DFT results

Sr2ZnMoO6 in I4/m, holes by HSE06 with spin–orbit coupling -> maximum S²σ/τ at 300 K 49 ×10¹⁰ W/(m K² s), maximum S²σ/τ at 600 K 82 ×10¹⁰ W/(m K² s), maximum S²σ/τ at 900 K 93 ×10¹⁰ W/(m K² s)
Ba2SrAl2As4 in C2/m, monoclinic, electrons by HSE06 with spin–orbit coupling -> maximum power factor per unit relaxation time (PF/τ) for Seebeck magnitudes ≥ 100 μV/K at 600 K 14 ×10¹⁰ W/(m K² s)
β-strontium cyanamide, holes by r2SCAN with spin–orbit coupling -> maximum S²σ/τ at 300 K 13 ×10¹⁰ W/(m K² s), maximum S²σ/τ at 600 K 44 ×10¹⁰ W/(m K² s), maximum S²σ/τ at 900 K 68 ×10¹⁰ W/(m K² s)
Sr2Pt3O8 in C2/m, electrons by HSE06 with spin–orbit coupling -> maximum S²σ/τ at 300 K 12 ×10¹⁰ W/(m K² s), maximum S²σ/τ at 600 K 19 ×10¹⁰ W/(m K² s), maximum S²σ/τ at 900 K 20 ×10¹⁰ W/(m K² s)
lithium tantalate in P213, cubic, electrons by HSE06 with spin–orbit coupling -> maximum S²σ/τ at 300 K 17 ×10¹⁰ W/(m K² s), maximum S²σ/τ at 600 K 38 ×10¹⁰ W/(m K² s), maximum S²σ/τ at 900 K 49 ×10¹⁰ W/(m K² s)
Ca3SnH2 in Cmcm, orthorhombic, holes by HSE06 with spin–orbit coupling -> maximum power factor per unit relaxation time (PF/τ) for Seebeck magnitudes ≥ 100 μV/K at 300 K 5.0 ×10¹⁰ W/(m K² s)
BaScS2F in P4/mmm, tetragonal, electrons by r2SCAN with spin–orbit coupling -> maximum S²σ/τ at 300 K 4.8 ×10¹⁰ W/(m K² s), maximum S²σ/τ at 600 K 14 ×10¹⁰ W/(m K² s), maximum S²σ/τ at 900 K 25 ×10¹⁰ W/(m K² s)
Rb2LiDyBr6 in Fm-3m, cubic, electrons by r2SCAN with spin–orbit coupling -> maximum power factor per unit relaxation time (PF/τ) for Seebeck magnitudes ≥ 100 μV/K at 300 K 13 ×10¹⁰ W/(m K² s)
HfRhBi in F-43m, holes by HSE06 with spin–orbit coupling -> maximum S²σ/τ at 300 K 7.7 ×10¹⁰ W/(m K² s), maximum S²σ/τ at 600 K 22 ×10¹⁰ W/(m K² s), maximum S²σ/τ at 900 K 45 ×10¹⁰ W/(m K² s)
SrAl2SiO3N2 in P212121, orthorhombic, holes by HSE06 with spin–orbit coupling (remark: The holes are so heavy that they may hop rather than move in bands, which the calculation assumes) -> maximum S²σ/τ at 300 K 6.9 ×10¹⁰ W/(m K² s), maximum S²σ/τ at 600 K 9.2 ×10¹⁰ W/(m K² s), maximum S²σ/τ at 900 K 9.6 ×10¹⁰ W/(m K² s)
cotunnite-type PbBr2 in Pnma, holes by HSE06 with spin–orbit coupling -> maximum S²σ/τ at 300 K 23 ×10¹⁰ W/(m K² s), maximum S²σ/τ at 600 K 34 ×10¹⁰ W/(m K² s), maximum S²σ/τ at 900 K 38 ×10¹⁰ W/(m K² s)
La3BiO7 in Cmcm, orthorhombic, electrons by r2SCAN with spin–orbit coupling -> maximum S²σ/τ at 300 K 3.6 ×10¹⁰ W/(m K² s), maximum S²σ/τ at 600 K 9.2 ×10¹⁰ W/(m K² s), maximum S²σ/τ at 900 K 15 ×10¹⁰ W/(m K² s)
zinc gallate in Imma, orthorhombic, holes by r2SCAN with spin–orbit coupling -> maximum S²σ/τ at 300 K 23 ×10¹⁰ W/(m K² s), maximum S²σ/τ at 600 K 35 ×10¹⁰ W/(m K² s), maximum S²σ/τ at 900 K 45 ×10¹⁰ W/(m K² s)
Ca11Si4O18S in I4/mmm, electrons by r2SCAN with spin–orbit coupling -> maximum S²σ/τ at 300 K 2.8 ×10¹⁰ W/(m K² s), maximum S²σ/τ at 600 K 7.7 ×10¹⁰ W/(m K² s), maximum S²σ/τ at 900 K 14 ×10¹⁰ W/(m K² s)
Ca3Ta4O12F2 in R-3m, rhombohedral, holes by HSE06 with spin–orbit coupling -> maximum S²σ/τ at 300 K 19 ×10¹⁰ W/(m K² s), maximum S²σ/τ at 600 K 34 ×10¹⁰ W/(m K² s), maximum S²σ/τ at 900 K 38 ×10¹⁰ W/(m K² s)
Ag5(AsO4)F2 in Amm2, orthorhombic, electrons by HSE06 with spin–orbit coupling -> maximum S²σ/τ at 300 K 2.5 ×10¹⁰ W/(m K² s), maximum S²σ/τ at 600 K 7.1 ×10¹⁰ W/(m K² s), maximum S²σ/τ at 900 K 13 ×10¹⁰ W/(m K² s)
magnesium niobate in P42/mnm, tetragonal, electrons by HSE06 with spin–orbit coupling -> maximum S²σ/τ at 300 K 15 ×10¹⁰ W/(m K² s), maximum S²σ/τ at 600 K 30 ×10¹⁰ W/(m K² s), maximum S²σ/τ at 900 K 43 ×10¹⁰ W/(m K² s)
Ca3LaRhO6 in R-3c, rhombohedral, holes by HSE06 with spin–orbit coupling -> maximum S²σ/τ at 300 K 14 ×10¹⁰ W/(m K² s), maximum S²σ/τ at 600 K 19 ×10¹⁰ W/(m K² s), maximum S²σ/τ at 900 K 21 ×10¹⁰ W/(m K² s)
AgCuHgSnS4 in I-4, tetragonal, electrons by r2SCAN with spin–orbit coupling (remark: The undoped crystal's own electrons and holes change the coefficient by 10 μV/K or more up to 10¹⁸ per cm³ at 300 K, up to 10¹⁹ at 600 K and up to 10¹⁹ at 900 K, and the second set's often at heavier doping and lower temperature too. Those values hang on the gap, and on giving electrons and holes the same relaxation time. r2SCAN usually makes a gap too narrow. HSE06 gives these bands a gap of 0.72 eV) -> maximum S²σ/τ at 300 K 0.73 ×10¹⁰ W/(m K² s), maximum S²σ/τ at 600 K 2.8 ×10¹⁰ W/(m K² s), maximum S²σ/τ at 900 K 6.8 ×10¹⁰ W/(m K² s)
Li3AuS2 in Ibam, orthorhombic, holes by r2SCAN with spin–orbit coupling -> maximum power factor per unit relaxation time (PF/τ) for Seebeck magnitudes ≥ 100 μV/K at 300 K 9.6 ×10¹⁰ W/(m K² s)
Nd(OH)2Cl in P21/m, holes by HSE06 -> maximum S²σ/τ at 300 K 15 ×10¹⁰ W/(m K² s), maximum S²σ/τ at 600 K 37 ×10¹⁰ W/(m K² s), maximum S²σ/τ at 900 K 50 ×10¹⁰ W/(m K² s)
zinc oxysulfate in P21/m, monoclinic, holes by HSE06 with spin–orbit coupling -> maximum S²σ/τ at 300 K 6.5 ×10¹⁰ W/(m K² s), maximum S²σ/τ at 600 K 11 ×10¹⁰ W/(m K² s), maximum S²σ/τ at 900 K 13 ×10¹⁰ W/(m K² s)
MgGaAlS4 in I-4, tetragonal, holes by HSE06 with spin–orbit coupling -> maximum S²σ/τ at 300 K 37 ×10¹⁰ W/(m K² s), maximum S²σ/τ at 600 K 39 ×10¹⁰ W/(m K² s), maximum S²σ/τ at 900 K 41 ×10¹⁰ W/(m K² s)
Sr2CaMoO6 in Pmmn, electrons by r2SCAN with spin–orbit coupling -> maximum power factor per unit relaxation time (PF/τ) for Seebeck magnitudes ≥ 100 μV/K at 300 K 15 ×10¹⁰ W/(m K² s)
romarchite (stannous oxide), electrons by r2SCAN with spin–orbit coupling (remark: The undoped crystal's own electrons and holes change the coefficient by 10 μV/K or more up to 10¹⁹ per cm³ at 300 K, up to 10¹⁹ at 600 K and up to 10²⁰ at 900 K, and the second set's often at heavier doping and lower temperature too. Those values hang on the gap, and on giving electrons and holes the same relaxation time. r2SCAN usually makes a gap too narrow. HSE06 gives these bands a gap of 0.27 eV) -> maximum power factor per unit relaxation time (PF/τ) for Seebeck magnitudes ≥ 100 μV/K at 600 K 13 ×10¹⁰ W/(m K² s), maximum power factor per unit relaxation time (PF/τ) for Seebeck magnitudes ≥ 100 μV/K at 900 K 22 ×10¹⁰ W/(m K² s)
La2Pt2O7 in Fd-3m, cubic, electrons by r2SCAN with spin–orbit coupling (remark: The undoped crystal's own electrons and holes change the coefficient by 10 μV/K or more up to 10¹⁸ per cm³ at 900 K, and the second set's often at heavier doping and lower temperature too. Those values hang on the gap, and on giving electrons and holes the same relaxation time. r2SCAN usually makes a gap too narrow. HSE06 gives these bands a gap of 2.43 eV) -> maximum S²σ/τ at 300 K 8.1 ×10¹⁰ W/(m K² s), maximum S²σ/τ at 600 K 21 ×10¹⁰ W/(m K² s), maximum S²σ/τ at 900 K 33 ×10¹⁰ W/(m K² s)
Cu2MgGeSe4 in I-42m, tetragonal, electrons by r2SCAN with spin–orbit coupling (remark: The undoped crystal's own electrons and holes change the coefficient by 10 μV/K or more up to 10¹⁸ per cm³ at 600 K and up to 10¹⁹ at 900 K, and the second set's often at heavier doping and lower temperature too. Those values hang on the gap, and on giving electrons and holes the same relaxation time. r2SCAN usually makes a gap too narrow. HSE06 gives these bands a gap of 1.15 eV) -> maximum power factor per unit relaxation time (PF/τ) for Seebeck magnitudes ≥ 100 μV/K at 300 K 1.2 ×10¹⁰ W/(m K² s), maximum power factor per unit relaxation time (PF/τ) for Seebeck magnitudes ≥ 100 μV/K at 600 K 11 ×10¹⁰ W/(m K² s)
ZnWN2 in P63mc, hexagonal, holes by HSE06 with spin–orbit coupling -> maximum S²σ/τ at 300 K 2.8 ×10¹⁰ W/(m K² s), maximum S²σ/τ at 600 K 8.4 ×10¹⁰ W/(m K² s), maximum S²σ/τ at 900 K 16 ×10¹⁰ W/(m K² s)
MgCdGe2P4 in I-4, holes by HSE06 with spin–orbit coupling -> maximum S²σ/τ at 300 K 13 ×10¹⁰ W/(m K² s), maximum S²σ/τ at 600 K 41 ×10¹⁰ W/(m K² s), maximum S²σ/τ at 900 K 67 ×10¹⁰ W/(m K² s)
Ruddlesden–Popper Na2La2Ti3O10, holes by HSE06 with spin–orbit coupling -> maximum S²σ/τ at 300 K 26 ×10¹⁰ W/(m K² s), maximum S²σ/τ at 600 K 45 ×10¹⁰ W/(m K² s), maximum S²σ/τ at 900 K 52 ×10¹⁰ W/(m K² s)
cesium lead carbonate fluoride in P-6m2, hexagonal, electrons by HSE06 with spin–orbit coupling -> maximum S²σ/τ at 300 K 6.2 ×10¹⁰ W/(m K² s), maximum S²σ/τ at 600 K 20 ×10¹⁰ W/(m K² s), maximum S²σ/τ at 900 K 36 ×10¹⁰ W/(m K² s)
Ca2(CO3)F2 in Pbcn, electrons by HSE06 with spin–orbit coupling -> maximum S²σ/τ at 300 K 13 ×10¹⁰ W/(m K² s), maximum S²σ/τ at 600 K 25 ×10¹⁰ W/(m K² s), maximum S²σ/τ at 900 K 29 ×10¹⁰ W/(m K² s)